Calculated properties

InS (Pnnm, no. 58) by AMSET without the carriers' screening of phonons (r²SCAN's bands fitted to HSE06's, with spin-orbit coupling) => μp at 900 K from AMSET 7 cm²/(V s), AMSET-calculated p-type power factor maximized over carrier concentration at 900 K 6.3 μW/(cm K²), Seebeck coefficient calculated with AMSET at 900 K and a hole concentration of 10¹⁹ cm⁻³ 433 μV K⁻¹, p-type zT_max at 900 K for an assumed κ_lat 0.46, AMSET hole mobility along the second-best axis at 900 K 7 cm²/(V s), 1/τ_POP (holes, pure crystal, 900 K) 289.6 per ps